Simulation summary

r²SCAN predicts that Sr$_{3}$Ni$_{4}$Ga$_{2}$ (space group C2/m) has a bulk modulus of 49 GPa.
r²SCAN predicts that BaCu$_{2}$Sn (space group P6$_{3}$/mmc) has an electrons per atom (filled shells, Sn 5p) of 3.9 and a band centre from the Fermi level (filled shells, Sn 5p) of -2.81 eV.
r²SCAN predicts that the (111) surface of AgAu5Al (space group P4/mmm) has a work function of 4.80 eV.
r2SCAN+SOC predicts that WMo$_{3}$Te$_{6}$Se$_{2}$ (space group P$\bar{6}$m2) (remark: The undoped crystal's own electrons and holes change the coefficient by 10 μV/K or more up to 10¹⁹ per cm³ at 600 K and up to 10²⁰ at 900 K, and the second set's often at heavier doping and lower temperature too. Those values, of which some even have their sign reversed, hang on the gap, and on giving electrons and holes the same relaxation time. r2SCAN usually makes a gap too narrow) has a undoped Seebeck coefficient (a, 300 K) of -280 μV/K, a undoped Seebeck coefficient (a, 600 K) of -181 μV/K and a undoped Seebeck coefficient (a, 900 K) of -142 μV/K.